First-principles data

| compound | symmetry | method | ε″ (interband, 3 eV) | ε″ (interband, 5 eV) |
|---|---|---|---|---|
| triiron aluminide | P4/mmm, no. 123 | r²SCAN | 14 | 5.9 |
| Zr4Cu3As8 | P-4m2, no. 115 | r²SCAN | 17 | 10 |
| Ca3Pd7Si4 | C2/m | r²SCAN | 9.2 | 5.1 |
| LaPd5Ge2 | Immm, no. 71 | r²SCAN | 10 | 6.3 |